First-principles data

The (Hf(La) + Hf(La)) complex in hexagonal lanthanum oxide was studied in PBE0, where its charge-state transition level (+2/0) referenced to the VBM equals 5.01 eV.
As(Ge) in low-temperature Ru2Ge3 (site 8d at 0.07 0.22 0.96) was studied in r2SCAN with HSE06 band edges, where its charge-state transition level (+1/0) referenced to the VBM equals 0.86 eV and its charge-state transition level (+1/0) under the CBM equals 0.01 eV.
Pm(Zr) in Fr2ZrW3O12 (space group C2) was studied in DD-RSH-CAM (remark: 4f levels left out), where its charge-state transition level (+2/−1) referenced to the VBM equals 2.21 eV and its charge-state transition level (+2/−1) under the CBM equals 3.44 eV.
Within DD-RSH-CAM, H(i) in BaMg5Bi4 (space group P-3m1) is found to have a charge-state transition level (+1/−1) referenced to the VBM of 0.42 eV and a charge-state transition level (+1/−1) under the CBM of 0.13 eV.
Within hybrid DFT (HSE06), C(O) in Li4SeO5 (space group C2/c) (site 8f at 0.09 0.18 0.93) is found to have a charge-state transition level (+2/+1) referenced to the VBM of 1.05 eV, a charge-state transition level (+2/+1) under the CBM of 3.75 eV, a charge-state transition level (+1/0) referenced to the VBM of 2.71 eV and a charge-state transition level (+1/0) under the CBM of 2.10 eV.
Within hybrid DFT (HSE06), Se vacancy in TlLaGeSe4 (space group Pbca) (site 8c at 0.09 0.66 0.7) (remark: further charges may be stable) is found to have a charge-state transition level (+2/0) referenced to the VBM of 0.57 eV and a charge-state transition level (+2/0) under the CBM of 1.42 eV.
Within r2SCAN with HSE06 band edges, N on O's site in Mg2ZnO3 (space group Cmc21) (site 4a at 0 0.33 0.89) is found to have a charge-state transition level (0/−1) referenced to the VBM of 2.58 eV and a charge-state transition level (0/−1) under the CBM of 1.71 eV.
Within hybrid DFT (HSE06), C on P's site in BaP4Te2 (space group Pnma) (site 8d at 0.07 0.01 0.46) is found to have a charge-state transition level (+3/+1) referenced to the VBM of 0.20 eV, a charge-state transition level (+3/+1) under the CBM of 1.50 eV, a charge-state transition level (+1/0) referenced to the VBM of 0.24 eV, a charge-state transition level (+1/0) under the CBM of 1.47 eV, a charge-state transition level (0/−1) referenced to the VBM of 0.54 eV and a charge-state transition level (0/−1) under the CBM of 1.17 eV.
Al(Hf) in Hf2(CN2)N2 (space group P-3m1) was studied in hybrid DFT (HSE06) (remark: further charges may be stable), where its charge-state transition level (+1/−1) referenced to the VBM equals 0.33 eV and its charge-state transition level (+1/−1) under the CBM equals 3.21 eV.
H(i) in ordered inverse spinel zinc orthostannate (space group P4122) was studied in r2SCAN with HSE06 band edges, where its charge-state transition level (+1/0) referenced to the VBM equals 3.23 eV and its charge-state transition level (+1/0) under the CBM equals 0.03 eV.
The (Zr(Hf) + S(O)) complex in m-hafnium oxide was studied in PBE0, where its charge-state transition level (+4/+2) referenced to the VBM equals 1.80 eV, its charge-state transition level (+2/0) referenced to the VBM equals 2.41 eV and its charge-state transition level (0/−1) referenced to the VBM equals 5.70 eV.
Within r2SCAN with HSE06 band edges, H(i) in melilite-type Ba2MgGe2O7 is found to have a charge-state transition level (+1/−1) referenced to the VBM of 3.90 eV and a charge-state transition level (+1/−1) under the CBM of 1.62 eV.
B(Al) in Ba3Al(BO3)3 (space group R-3) (site 3a at 0 0 0) was studied in r2SCAN with HSE06 band edges (remark: further charges may be stable), where its charge-state transition level (0/−1) referenced to the VBM equals 5.25 eV, its charge-state transition level (0/−1) under the CBM equals 1.09 eV, its charge-state transition level (−1/−2) referenced to the VBM equals 5.47 eV, its charge-state transition level (−1/−2) under the CBM equals 0.87 eV, its charge-state transition level (−2/−3) referenced to the VBM equals 5.95 eV and its charge-state transition level (−2/−3) under the CBM equals 0.40 eV.
Within hybrid DFT (HSE06), Al on Si's site in kyanite (Al2SiO5) (space group P-1) (site 2i at 0.31 0.29 0.67) (remark: further charges may be stable) is found to have a charge-state transition level (0/−1) referenced to the VBM of 1.03 eV and a charge-state transition level (0/−1) under the CBM of 6.69 eV.
Within r2SCAN+rVV10 with HSE06 band edges, Ho(Sb) in GeSb4S7 (space group P21/m) (site 2e at 0.85 0.25 0.45) (remark: further charges may be stable; 4f levels left out) is found to have a charge-state transition level (+2/0) referenced to the VBM of 0.06 eV, a charge-state transition level (+2/0) under the CBM of 1.57 eV, a charge-state transition level (0/−2) referenced to the VBM of 1.48 eV and a charge-state transition level (0/−2) under the CBM of 0.15 eV.
The (V(O) + V(Hf)) complex in HZO (HfZrO4) (space group Pc) (an ordered alloy) was studied in hybrid DFT (HSE06) (remark: v_Hf–v_O(-4) may not be converged; v_Hf–v_O(-6) may not be converged), where its charge-state transition level (−4/−6) referenced to the VBM equals 5.53 eV and its charge-state transition level (−4/−6) under the CBM equals 0.05 eV.